DFT results

Within r2SCAN shifted to the HSE06 gap, Cs2AgF4 (Cmce) is found to have a static refractive index n(0) of 1.73, an electronic contribution to the dielectric constant of 2.98, a real part of the complex refractive index at 589 nm of 1.87, a birefringence Δn at long wavelengths of 0.130, a refractive-index anisotropy at 589 nm of 0.298 and a direct absorption onset at α = 1 μm⁻¹ of 2.88 eV. Cs3 I9 Zr2 (P6₃/mmc) was studied in r2SCAN+rVV10 shifted to the HSE06 gap, where its static refractive index n(0) equals 2.23, its electronic contribution to the dielectric constant equals 4.98, its real part of the complex refractive index at 589 nm equals 2.22, its birefringence Δn at long wavelengths equals 0.177, its refractive-index anisotropy at 589 nm equals 0.379 and its direct absorption onset at α = 1 μm⁻¹ equals 1.35 eV. Within r2SCAN shifted to the HSE06 gap, Al2 Ga1 S6 Sc1 (C2/c) is found to have a static refractive index n(0) of 2.45, an electronic contribution to the dielectric constant of 5.98, a real part of the complex refractive index at 589 nm of 2.61, a birefringence Δn at long wavelengths of 0.072, a refractive-index anisotropy at 589 nm of 0.087 and a direct absorption onset at α = 1 μm⁻¹ of 2.67 eV. Ba1 F1 Si1 (R3̄m) was studied in r2SCAN shifted to the HSE06 gap, where its static refractive index n(0) equals 3.04, its electronic contribution to the dielectric constant equals 9.24, its real part of the complex refractive index at 589 nm equals 3.52, its birefringence Δn at long wavelengths equals 0.583, its refractive-index anisotropy at 589 nm equals 0.226 and its direct absorption onset at α = 1 μm⁻¹ equals 1.19 eV. Within r2SCAN+rVV10 shifted to the HSE06 gap, ZnSeO₃·H₂O (P2₁/c) is found to have a static refractive index n(0) of 1.80, an electronic contribution to the dielectric constant of 3.23, a real part of the complex refractive index at 589 nm of 1.82, a birefringence Δn at long wavelengths of 0.138, a refractive-index anisotropy at 589 nm of 0.146 and an Abbe value of 41.